DFT results

- Ti₂GeO₆ (P4₂/mnm): r²SCAN + spin-orbit coupling ni(900 K) 3.8e+15 per cm³
- Cr₂VO₆ (P4₂/mnm): r²SCAN+U ΔEf -2.23 eV per atom
- HfRu₄Ga₃ (Pmmm): DFT-r2SCAN average atomic basin volume of hafnium from Bader analysis 11.6 Å^3, average atomic basin volume of ruthenium from Bader analysis 17.1 Å^3, average atomic basin volume of gallium from Bader analysis 11.6 Å^3
- Li₂PtH₆ (Fm3̄m), under biaxial strain of +3.6% in the (001) plane: DFT-PBEsol average volume per atom 8.4 Å³/atom